With hybrid DFT (HSE06), we obtain for Li2CaPuS4 in I-4m2 a computed VBM–CBM gap of 1.6 eV. With DFT (r2SCAN), we obtain for rhombohedral ScAl$_3$ in R$\bar{3}$m a computed VBM–CBM gap of 0.0 eV. Calculations on monoclinic IrCo$_5$ in Cm with hybrid DFT (HSE06) yield a computed VBM–CBM gap of 0.0 eV. Calculations on rhombohedral CaAl$_6$(SO$_4$)$_4$(OH)$_{12}$ in R$\bar{3}$m with hybrid DFT (HSE06) yield a computed VBM–CBM gap of 8.0 eV. Calculations on orthorhombic CsAuUTe$_3$ in Cmcm with hybrid DFT (HSE06) yield a computed VBM–CBM gap of 1.3 eV. With hybrid DFT (HSE06), we obtain for GaUI6 in C2/m a computed VBM–CBM gap of 0.1 eV. With DD-PBE0, we obtain for triclinic Al$_5$GaN$_5$As in P1 (-1.2% biaxial strain in the (001) plane) a computed VBM–CBM gap of 2.2 eV. With hybrid DFT (HSE06), we obtain for tetragonal Cs$_3$Mg$_2$F$_7$ in I4/mmm a computed VBM–CBM gap of 8.6 eV. With DFT-PBEsol, we obtain for orthorhombic Rb$_2$PbSb$_2$ in Ibam a computed VBM–CBM gap of 0.2 eV. With hybrid DFT (HSE06), we obtain for MgO in P42/mnm (-0.5% uniaxial strain along [110]) a computed VBM–CBM gap of 5.0 eV. In experiments on unstrained MgO (magnesia, Fm-3m), the band gap is 7.8 eV. Calculations on Ba6Se3TeS2 in C2/m (-2% biaxial strain in the (001) plane) with hybrid DFT (HSE06) yield a computed VBM–CBM gap of 2.6 eV. With mBJ, we obtain for GaAlB2N4 in R3m (+2% biaxial strain in the (0001) plane, other dimensions held) a computed VBM–CBM gap of 4.2 eV.